crystal  symmetry  method  width of hyperbolic range [eV]  mean interband ε2 from 800 to 2500 nm
CaCuP2  Fmm2  DFT (r2SCAN)  0.36  16